formula	symmetry	system	method	remark	result
CaAg2Ge	No. 129	-	r2SCAN	-	electric field gradient Vzz at Ca 0.96 ×10²¹ V/m²; quadrupole asymmetry parameter for calcium 0.00; abs(CQ) for Ca 0.950 MHz; highest ν_NQR(Ca) 0.204 MHz; electric field gradient Vzz at Ag -15.6 ×10²¹ V/m²; quadrupole asymmetry parameter for silver 0.49
SrY3Se4	Cmmm	-	r2SCAN+rVV10	-	visible light transmittance of a 10 nm film 85 %; hyperbolic window width 0.00 eV; mean ε2 over 800–2500 nm (interband only, no Drude term) 6.9
AlVO3	No. 148	-	r2SCAN+rVV10	-	D_calc 4.56 g/cc; decomposition energy ΔEd (compound minus competing phases) 32 meV atom⁻¹; cohesive energy (E_coh) 6.44 eV/atom
Ga5N4As	R3m	P substituting for N (site 2 of 4), 1 in 16	r2SCAN+SOC	-	D(E) averaged from about 0.4 eV below to about 0.4 eV above EF 0.069 states/eV per atom
Rb2PaCl6	No. 164	-	r2SCAN+rVV10	-	magnitude of ms(Pa) with SOC 0.85 Bohr magnetons; total spin moment M_spin with spin–orbit coupling (SOC) 0.94 μB per formula unit
C20H36N4O10	No. 2	-	r2SCAN+rVV10	-	number of 2p electrons per carbon atom in filled states 2.7; DOS-weighted average of E − E_VBM over occupied C 2p states -4.46 eV; number of 1s electrons per hydrogen atom in filled states 0.6; DOS-weighted average of E − E_VBM over occupied H 1s states -5.10 eV; number of 2p electrons per oxygen atom in filled states 4.8; DOS-weighted average of E − E_VBM over occupied O 2p states -2.89 eV
a-Ge18As32S50	-	-	r2SCAN+rVV10	a learned potential made the glass	material density 3.318 g/cc; modulus of elasticity in tension 19.911 GPa; average atomic coordination 2.670; average bond distance 2.314 angstrom; energy of formation from the elements -0.135 eV/atom
ilmenite NaSbO3	No. 148	-	r2SCAN	-	rms thermal displacement of Na atoms parallel to c at 298 K 0.105 angstrom; Na RMS displacement ⊥ c at 298 K 0.109 angstrom; rms thermal displacement of Sb atoms parallel to c at 298 K 0.079 angstrom; Sb RMS displacement ⊥ c at 298 K 0.063 angstrom; rms thermal displacement of O atoms parallel to c at 298 K 0.091 angstrom; O RMS displacement ⊥ c at 298 K 0.085 angstrom